Computed values

| formula | symmetry | case | theory | lowest optical phonon at the zone centre (negative if imaginary) [cm⁻¹] |
|---|---|---|---|---|
| Ba2Hg3Ga | Pmm2 | on the lattice of Ba2Ag3Ga | PET-OMat-S (machine-learned potential) | 37.62 |
| BaLa2Ir | R3m | - | vdW-DF-cx | 29.41 |